Computed values

Formula & Space group & Method & Result \\
\hline
BaZn2Si2O7 & #63 & r2SCAN & mean Ba Bader volume 26.4 Å^3; mean Zn Bader volume 10.5 Å^3; mean Si Bader volume 2.9 Å^3; mean O Bader volume 16.5 Å^3 \\
BaB12H12 & P31c & r2SCAN & mean Ba Bader volume 25.8 Å^3; mean B Bader volume 6.6 Å^3; mean H Bader volume 11.2 Å^3 \\
K2Li2P2O7 & #15 & r2SCAN & mean K Bader volume 19.0 Å^3; mean Li Bader volume 3.1 Å^3; mean P Bader volume 2.9 Å^3; mean O Bader volume 17.2 Å^3 \\
La4PtZn3 & P4/mmm & r2SCAN & mean La Bader volume 24.4 Å^3; mean Pt Bader volume 29.8 Å^3; mean Zn Bader volume 26.9 Å^3 \\
Si(SO4)2 & #12 & r²SCAN+rVV10 & mean Si Bader volume 2.6 Å^3; mean S Bader volume 3.7 Å^3; mean O Bader volume 14.9 Å^3 \\
tetradymite-type Hf2PTe2 & R-3m & r²SCAN+rVV10 & mean Hf Bader volume 13.9 Å^3; mean P Bader volume 23.6 Å^3; mean Te Bader volume 36.1 Å^3 \\
CsCrO3F & #9 & r2SCAN & mean Cs Bader volume 35.1 Å^3; mean Cr Bader volume 7.5 Å^3; mean O Bader volume 18.8 Å^3; mean F Bader volume 17.7 Å^3 \\
ZrPd7Sb2 & I4/mmm & r2SCAN & mean Zr Bader volume 12.5 Å^3; mean Pd Bader volume 18.3 Å^3; mean Sb Bader volume 19.8 Å^3 \\
Zr2VRh5 & Pbam & r2SCAN & mean Zr Bader volume 12.0 Å^3; mean V Bader volume 9.8 Å^3; mean Rh Bader volume 17.9 Å^3 \\
C6H10O & #19 & r²SCAN+rVV10 & mean C Bader volume 8.2 Å^3; mean H Bader volume 6.5 Å^3; mean O Bader volume 17.9 Å^3 \\
La2ZnSi3 & #187 & r2SCAN & mean La Bader volume 22.8 Å^3; mean Zn Bader volume 18.6 Å^3; mean Si Bader volume 22.5 Å^3 \\
TaCuGe & #62 & r2SCAN & mean Ta Bader volume 15.2 Å^3; mean Cu Bader volume 12.3 Å^3; mean Ge Bader volume 16.2 Å^3 \\
NiSbSe4 & P2/m & r²SCAN+rVV10 & mean Ni Bader volume 10.8 Å^3; mean Sb Bader volume 18.1 Å^3; mean Se Bader volume 27.1 Å^3 \\
Pd2Au3In2 & #12 & r2SCAN & mean Pd Bader volume 17.4 Å^3; mean Au Bader volume 19.4 Å^3; mean In Bader volume 15.3 Å^3 \\
Y4UAs5 & #87 & r2SCAN & mean Y Bader volume 15.7 Å^3; mean U Bader volume 21.9 Å^3; mean As Bader volume 32.7 Å^3 \\
Sr2Ag6Zn3 & R-3c & r2SCAN & mean Sr Bader volume 19.4 Å^3; mean Ag Bader volume 23.7 Å^3; mean Zn Bader volume 16.1 Å^3 \\
C14H11FN2OS & #2 & r²SCAN+rVV10 & mean C Bader volume 10.3 Å^3; mean H Bader volume 5.9 Å^3; mean O Bader volume 17.6 Å^3; mean N Bader volume 13.1 Å^3; mean S Bader volume 30.7 Å^3; mean F Bader volume 16.2 Å^3 \\
TaRu & #51 & r2SCAN & mean Ta Bader volume 13.4 Å^3; mean Ru Bader volume 18.0 Å^3 \\
SrFeGe2 & #11 & r2SCAN & mean Sr Bader volume 18.8 Å^3; mean Fe Bader volume 15.5 Å^3; mean Ge Bader volume 24.8 Å^3 \\
Ca2Pd6BiSb & #12 & r2SCAN & mean Ca Bader volume 13.7 Å^3; mean Pd Bader volume 20.7 Å^3; mean Bi Bader volume 26.3 Å^3; mean Sb Bader volume 23.7 Å^3 \\
Ba2YSe3 & #164 & r²SCAN+rVV10 & mean Ba Bader volume 27.7 Å^3; mean Y Bader volume 17.1 Å^3; mean Se Bader volume 37.6 Å^3 \\
CoRuIr2 & #139 & r2SCAN & mean Co Bader volume 9.6 Å^3; mean Ru Bader volume 13.1 Å^3; mean Ir Bader volume 15.3 Å^3 \\
Hf2CoRhSb2 & Pm & r2SCAN & mean Hf Bader volume 14.6 Å^3; mean Co Bader volume 16.0 Å^3; mean Rh Bader volume 21.2 Å^3; mean Sb Bader volume 25.0 Å^3 \\
La6Pt3C & #14 & r2SCAN & mean La Bader volume 25.6 Å^3; mean Pt Bader volume 35.9 Å^3; mean C Bader volume 19.2 Å^3 \\
NiPt3 & #62 & r2SCAN & mean Ni Bader volume 10.3 Å^3; mean Pt Bader volume 15.8 Å^3 \\
BaYMn2O5 & #123 & r²SCAN+U & mean Ba Bader volume 22.2 Å^3; mean Y Bader volume 12.1 Å^3; mean Mn Bader volume 9.4 Å^3; mean O Bader volume 12.9 Å^3 \\
SrCa2V2O8 & #148 & r2SCAN & mean Sr Bader volume 16.8 Å^3; mean Ca Bader volume 11.7 Å^3; mean V Bader volume 7.2 Å^3; mean O Bader volume 14.4 Å^3 \\
C11H12Cl2N6O & #2 & r²SCAN+rVV10 & mean C Bader volume 8.6 Å^3; mean H Bader volume 4.6 Å^3; mean O Bader volume 17.1 Å^3; mean N Bader volume 15.2 Å^3; mean Cl Bader volume 28.7 Å^3 \\
NiRhAuSn & F-43m & r2SCAN & mean Ni Bader volume 11.9 Å^3; mean Rh Bader volume 16.0 Å^3; mean Au Bader volume 17.9 Å^3; mean Sn Bader volume 15.7 Å^3 \\
Ba6Ag3Au & #11 & r2SCAN & mean Ba Bader volume 41.1 Å^3; mean Ag Bader volume 45.3 Å^3; mean Au Bader volume 44.6 Å^3 \\
CuMg2O3 & #71 & r²SCAN+U & mean Cu Bader volume 8.8 Å^3; mean Mg Bader volume 4.4 Å^3; mean O Bader volume 12.8 Å^3 \\
BaEu & #129 & r2SCAN & mean Ba Bader volume 55.0 Å^3; mean Eu Bader volume 54.1 Å^3 \\